DFT results

PET-MAD-S 1.6 (machine-learned potential) gives In2Ga3NAs4 (R3m) a cell volume (hexagonal axes) of 668.8 Å³ and a number of formula units Z of 3.
DFT-PBE predicts that KSrZrBiO6 (F-43m) has a cell volume (40 atoms) of 588.8 Å³.
rSCAN predicts that Hf2TiRh (P4/mmm) has a cell volume of 72.75 Å³ and a number of formula units Z of 1.
DFT-HSE06 gives roquesite (CuInS2) a cell volume of 344.6 Å³, a number of atoms in the cell of 16 and a volume per atom of 21.54 Å³.